DFT results

Formula  Symmetry  Functional  Lattice constant a [Å]  Lattice constant c [Å]  experiment
hcp Co  P63/mmc  r2SCAN+rVV10  2.464  4.004  a = 2.51 Å (hexagonal)